Simulation summary

Nb10MoW in C2/m | HSE06 (remark: doubtful: it includes the strain energy of another functional's geometry) | formation energy per atom: -0.02 eV atom⁻¹
LaAu2ZnGa in I-4m2 | TM | formation energy per atom: -0.55 eV atom⁻¹
CeZr6O14 in Pmm2 | r2SCAN+rVV10 | formation energy per atom: -3.76 eV atom⁻¹
CaRuRh2Ga4 in R-3m | r2SCAN | formation energy per atom: -0.60 eV atom⁻¹
SmCoGa5 in P4/mmm | r2SCAN | formation energy per atom: -0.45 eV atom⁻¹
TaNb2Mn3 in P4/mmm | HSE06 | formation energy per atom: 0.46 eV atom⁻¹
Ni3Sb2 in Ibam | HSE06 | formation energy per atom: -0.20 eV atom⁻¹
Au4SnSiS6 in Cm | PBEsol | formation energy per atom: -0.23 eV atom⁻¹
Sc2Ag2Cu2CdIn in P-4m2 | LDA | formation energy per atom: -0.32 eV atom⁻¹
FrCuCl2 in Cmcm | r2SCAN+rVV10 | formation energy per atom: -1.45 eV atom⁻¹
Ga8Te5Se3 in Pm, Pm order with 53% unlike pairs | PET-OMat-S+D3(BJ) (machine-learned potential) | formation energy per atom: -0.39 eV atom⁻¹
Pd5ZnAs in P4/mmm | HSE06 | formation energy per atom: -0.59 eV atom⁻¹